Simulation summary

Calculations on hexagonal NdGa₂ (0001)/pyrochlore-type La₂Zr₂O₇ (110) with r²SCAN+rVV10 yield a closest atomic contact across the interface of 2.26 Å and an interfacial dipole energy of 0.437 eV.
With r²SCAN+rVV10, we obtain for TiSi₂ (001) (Fddd)/tetragonal Ag₂BaGeS₄ (110) a closest atomic contact across the interface of 2.47 Å and an interfacial dipole energy of -0.09 eV.
With r²SCAN+rVV10, we obtain for I-42d CuInTe2(001) on Fd-3m Si(100) a closest atomic contact across the interface of 2.36 Å.
Calculations on I-42d SiO2(110) on C2/c BiO2(111) with r²SCAN+rVV10 yield a closest atomic contact across the interface of 1.64 Å.
Calculations on cubic ZnSe (100)/tetragonal ZnSnP₂ (100), lattice match 2 with r²SCAN+rVV10 yield a minimum atom–atom separation across the interface of 2.31 Å.
With r²SCAN+rVV10, we obtain for Pbcn W2C(010) on P42/n Ag4SiO4(110) a closest atomic contact across the interface of 2.09 Å and an interfacial dipole energy of 0.648 eV.
With r²SCAN+rVV10, we obtain for Pnma Ru4Si3(010) on P6322 BaAl2O4(10-10) a closest atomic contact across the interface of 1.75 Å and an interfacial dipole energy of 0.02 eV.
Calculations on Fm-3m HoS(100) on I-42d CuAlTe2(103), fit 2 with r²SCAN+rVV10 yield a closest atomic contact across the interface of 2.97 Å and an interfacial dipole energy of -2.40 eV.